Simulation summary

RhSr$_{2}$O$_{4}$ (I4$_{1}$/acd), (103)-oriented surface, terminated by SrO (out of Sr$_{2}$RhO$_{2}$), with O, SrRhO (out of Sr$_{2}$RhO$_{2}$), O, O, Sr$_{2}$RhO$_{2}$, O, O, Sr$_{2}$RhO$_{2}$ and O beneath by r2SCAN => vacuum work function 3.72 eV
La2RhAl3 (P63/mmc), (10-11) surface, ending in half a plane of La over Al by r2SCAN => vacuum work function 3.34 eV
In$_{4}$CdSb$_{4}$Se (R3m), (0001)-oriented surface, Cd-terminated, with Se beneath by r2SCAN+rVV10 => vacuum work function 3.13 eV
Ni$_{2}$Co$_{6}$Fe, (001) slab, ~10 Å thick, indexed on the ordered crystal's axes, outermost Co replaced by Pt by LDA => vacuum work function 5.39 eV
Sn$_{4}$NiLu (Cmmm), (010)-oriented surface, terminated by half a plane of Sn, with Lu beneath by r2SCAN => vacuum work function 4.27 eV
Pr$_{5}$Si$_{4}$ (P4$_{1}$2$_{1}$2), (110)-oriented surface by r2SCAN => vacuum work function 2.65 eV
La$_{5}$As$_{4}$S (I4/mmm), (110)-oriented surface, film thickness 12.1 Å by r2SCAN+D4 => vacuum work function 3.03 eV
Hf4Ta3 (P6/mmm), (10-12) surface by r2SCAN => vacuum work function 3.90 eV
Pb$_{2}$Pt$_{3}$Sb (Cmcm), (100)-oriented surface by r2SCAN => vacuum work function 4.16 eV
SnPdCa (Pnma), (001)-oriented surface, Ca-terminated, with Pd beneath by r2SCAN => vacuum work function 3.03 eV
In3Sn (P4/mmm), (100) surface, ending in 2 In over InSn by r2SCAN => vacuum work function 4.05 eV
Pd$_{2}$NiSe (Cmcm), (010)-oriented surface, spin-unpolarized by r2SCAN => vacuum work function 5.02 eV
InGeTe$_{2}$ (R$\bar{3}$m), (10$\bar{1}$1)-oriented surface, terminated by half a plane of In, with Te beneath by r2SCAN+rVV10 => vacuum work function 4.36 eV
Co4PdAl5 (P4/mmm), (101) surface, 5.5 Å film by r2SCAN+rVV10 => vacuum work function 4.15 eV
Sn$_{7}$Mn$_{5}$ (I4mm), (101)-oriented surface, Mn-terminated, with Sn beneath by r2SCAN => vacuum work function 4.26 eV
Cr$_{3}$O$_{5}$ (Cmcm), (110)-oriented surface by r2SCAN => vacuum work function 4.86 eV
GaNi$_{3}$ (Pm$\bar{3}$m), (110)-oriented surface, terminated by 2 Ni, with NiGa beneath by r2SCAN => vacuum work function 4.29 eV
SnNiDy (Pnma), (101)-oriented surface, spin-unpolarized by r2SCAN => vacuum work function 3.24 eV
Zn$_{3}$IrCa (P4/nmm), (100)-oriented surface, CaIrZn-terminated, with 2 Zn beneath by r2SCAN => vacuum work function 3.69 eV
FeMn$_{2}$V (Fm$\bar{3}$m), (110)-oriented surface by r2SCAN => vacuum work function 4.67 eV
Ni3Au2In2 (R-3m), (0001) surface, 6.7 Å film by PBEsol => vacuum work function 4.71 eV
NbHfCS (P$\bar{6}$m2), (11$\bar{2}$0)-oriented surface, film thickness 8.3 Å by PBEsol => vacuum work function 3.73 eV
BaCuSi (P63/mmc), (20-23) surface by r2SCAN+rVV10 => vacuum work function 2.49 eV
Be$_{2}$CaGe$_{2}$ (P4/nmm), (201)-oriented surface by r2SCAN => vacuum work function 3.48 eV